TiSiC2 (P3m1); DFT-PBEsol (remark: doubtful); average ε∞ 13.96; long-wavelength index of refraction (isotropic average) 3.736
rock-salt ScN (Fm-3m); DFT-PBE; Hill-averaged shear modulus GH 155.0 GPa; VRH-averaged elastic modulus E 369.1 GPa; stiffness matrix element C11 386.8 GPa; stiffness matrix element C12 105.0 GPa; stiffness matrix element C44 165.2 GPa; polycrystalline Poisson's ratio ν (Hill average) 0.191
Rb2PtSe2 (#71); HSE06@PBE; computed minimum direct band gap 2.675 eV
PdZr2Se2S2 (#6); vdW-DF3-opt2; magnetization M 0.00 μB/atom
TlBO3 (#63); r2SCAN+rVV10; mass density 7.37 g/cm³; energy above the convex hull of competing phases 56 meV per atom; cohesive energy per atom 5.14 eV atom⁻¹
ZnS (#216), same cell size and shape as ZnSe; DFT-PBEsol; reciprocal of the direction-averaged inverse hole effective mass 0.320 m_0; vs observed: unstrained ZnS (zincblende, F-43m): hole mass = 0.59 m_e (300 K)
BaZn(O2)2 (I-42d); DFT (r2SCAN); mass density 4.60 g/cm³; energy above the convex hull of competing phases 249 meV per atom; cohesive energy per atom 3.82 eV atom⁻¹
TlPd2S3 (#164); DFT (r2SCAN); cell volume per atom 21.7 Å^3/atom